Formula	Space group	Case	Theory	Remark	Result	experiment
ordered Hg0.5Cd0.5Te	R3m	-	HSE06+D3	-	calculated direct band gap 0.69 eV; bandgap calculated with spin–orbit coupling (SOC) 0.39 eV; density ρ 7.05 g/cm³; energy above the lowest-energy combination of other phases 4 meV/atom	-
Ca3Ru2Zn9	Immm	-	r²SCAN	-	compression modulus 66 GPa	-
LaAuZn2Ga	I-4m2	-	WC	-	N(E) within ~0.2 eV of E_F 0.715 states/eV per atom	-
InSbTe3	Cmc21	-	HSE	-	calculated band-gap energy 1.03 eV	-
hcp Au	P63/mmc	-	GGA-PBEsol	-	N(E) within ~0.2 eV of E_F 0.297 states/eV per atom; avg. Fermi velocity v_F 12.91 10⁵ m/s; Hill-averaged shear modulus G_H 30.25 GPa; VRH-averaged elastic modulus E 85.77 GPa; elastic stiffness c11 229.1 GPa; elastic stiffness c12 168.1 GPa	Au (Fm-3m): Young's modulus = 78 GPa (293 K); Au (fcc, Fm-3m): shear modulus = 28 GPa (polycrystal)
La6Ag3N2	I4/mmm	-	r²SCAN	-	CIELAB lightness L* 73; CIELAB red-green coordinate a* 7; b* 13; C* 15	-
RbSmSe2(10-14) [R-3m]/Li3NbO4(110) [I-43m] heterostructure	-	-	r2SCAN+rVV10 with HSE06 band edges	4f levels left out	ΔE_v (RbSmSe2 relative to Li3NbO4) 2.74 eV; ΔE_c (RbSmSe2 relative to Li3NbO4) -0.24 eV	-
amorphous LaO (atomic ratio La:O = 40:60)	-	Sb-on-La substitution (Sb_La), mean value for the sites sampled	HSE	this method failed its lab check; a learned potential made the glass	Hubbard correlation energy U_eff of the center with charge +1 -1.81 eV; Hubbard correlation energy U_eff of the center with charge 0 2.49 eV	-
Na4La3ScTe8	R-3m	-	r2SCAN+rVV10	-	cell volume per atom 32.8 Å³ per atom	-
VW8	I4/mmm	-	r²SCAN	-	average Bader volume per V atom 10.2 Å^3; average Bader volume per W atom 16.3 Å^3	-
Fe3PdNi12	P4/mmm	shear strain of +3% between the [001] and [110] directions	PBEsol+DMFT	-	long-time d-shell moment in the paramagnet (maximum over sites) 2.533 μB; maximum equal-time d-shell moment 2.754 μB	-
YSc2N3	P-3m1	-	derived from DFT (r2SCAN)	-	energy gap E_g of the r²SCAN calculation used as input to G₀W₀ 0.34 eV	-
FeAl2O4	I41/amd	-	r2SCAN+U	-	formation enthalpy -2.86 eV per atom	FeAl2O4 (Fd-3m): formation enthalpy = -1966.5 kJ/mol, or -2.9116 eV/atom
Zr2TiN3	Immm	-	r²SCAN	-	Ti NQCC (absolute value) 7.00 MHz; highest zero-field quadrupole resonance frequency of the Ti nuclei 1.49 MHz	-
(01-12) MnTcO3 surface	R3c	-	r2SCAN+U	may be polar	surface energy σ 1.38 J m-2	-
Na2MgSbH	P4/mmm	-	GGA-PBEsol	-	N(E) within ~0.2 eV of E_F 0.149 states/eV per atom	-